First-principles data

| compound | symmetry | case | method | remark | surface formation energy [J m⁻²] |
|---|---|---|---|---|---|
| As$_{2}$Be$_{2}$SiTe | I-4m2 | (001) surface | r2SCAN+rVV10 | - | 1.08 |
| In$_{3}$Pt$_{2}$Sc$_{3}$ | P-62m | (11-20) surface | DFT (r2SCAN) | - | 1.38 |
| Ag$_{3}$AuSe$_{2}$ | I4$_{1}$32 | (100) surface | DFT (r2SCAN) | - | 0.44 |
| LiBaGaP2 | C2/m | (100) surface, 21.6 Å film | MS1 | doubtful: it includes the strain energy of another functional's geometry | 0.89 |
| Fe$_{9}$Mn$_{3}$Si$_{4}$ | Amm2 | (131) surface | DFT (r2SCAN) | - | 1.86 |
| W2O7 | R3 | (0001) surface | DFT (r2SCAN) | may be polar | 0.81 |
| AlNbPd$_{2}$ | P4/mmm | (110) surface | DFT (r2SCAN) | - | 1.82 |
| Cs2TaF2Br4 | C2/m | (110) surface, 6.1 Å film | hybrid DFT (HSE06) | doubtful: it includes the strain energy of another functional's geometry | 0.05 |